Simulation summary

r²SCAN run on InAu₈Ca₃ (R3m) finished: unit-cell volume (hexagonal axes) = 751.3 Å³, number of atoms in the cell = 36, volume per atom = 20.87 Å³
SCAN run on LuKO₂ (R3̄m) finished: unit-cell volume (hexagonal axes) = 181.5 Å³, number of atoms in the cell = 12
PET-OMat-S (machine-learned potential) run on ScZrMnCo (P4mm) finished: unit-cell volume = 64.07 Å³, number of formula units Z = 1, volume per atom = 16.02 Å³
r²SCAN+D3(BJ) run on In₅As₄Sb (Imm2) finished: unit-cell volume (20 atoms) = 586.4 Å³
r²SCAN run on BaAl2O4 (Pmmn) finished: unit-cell volume = 348.6 Å³, number of atoms in the cell = 28
rigid-ion Morse (force field) run on Li2SiO3 (Cmc21) finished: unit-cell volume (Z = 4) = 240.4 Å³
r²SCAN run on LuZn3Ga (I4mm) finished: unit-cell volume = 171.9 Å³, number of formula units Z = 2, volume per atom = 17.19 Å³
r²SCAN+rVV10 run on Ca₃S₂Br₂ (R3̄m) finished: unit-cell volume (hexagonal axes) = 557.1 Å³, number of atoms in the cell = 21
r²SCAN run on HgKN₃O₆ (R3) finished: unit-cell volume (hexagonal axes) = 478.1 Å³, number of atoms in the cell = 33
PBE run on Fe₂Y₈As₉ (C2/m) finished: unit-cell volume = 874.8 Å³, number of formula units Z = 2
MACE-MPA-0 (machine-learned potential) run on hafnium digermanide (Cmcm) finished: unit-cell volume (12 atoms) = 214.1 Å³, volume per atom = 17.84 Å³
r²SCAN run on TaTiC (P3̄m1) finished: unit-cell volume = 81.06 Å³, number of formula units Z = 2
r²SCAN run on Ga₄Cu₄La₃ (Immm) finished: unit-cell volume = 455.8 Å³, number of formula units Z = 2, volume per atom = 20.72 Å³
r²SCAN run on NaCs₂AsBr₆ (Fm3̄m) finished: unit-cell volume = 1368 Å³, number of formula units Z = 4
HSE06 run on InCs₂I₅ (P4/mmm) finished: unit-cell volume = 422.2 Å³, number of atoms in the cell = 8, volume per atom = 52.77 Å³
PBE run on rock-salt titanium mononitride finished: unit-cell volume (Z = 4) = 76.63 Å³